Calculated properties

We ran r²SCAN+U on TiVO<sub>3</sub> [R-3] (at 600 K) and found that its a-axis κ<sub>ph</sub> within one 100 nm crystallite is 5.0 W m⁻¹ K⁻¹, its grain-interior phonon thermal conductivity parallel to b at 100 nm grain size is 5.0 W m⁻¹ K⁻¹ and its intragrain lattice thermal conductivity along c for a grain size of 100 nm is 5.7 W m⁻¹ K⁻¹.

We ran DFT-r2SCAN on Cu<sub>7</sub>Ag [P4/mmm] and found that its elastic constant C<sub>11</sub> is 224 GPa, its elastic constant C<sub>12</sub> is 92.6 GPa, its elastic constant C<sub>13</sub> is 140 GPa, its elastic constant C<sub>33</sub> is 169 GPa, its elastic constant C<sub>44</sub> is 81.7 GPa and its elastic constant C<sub>66</sub> is 39.3 GPa.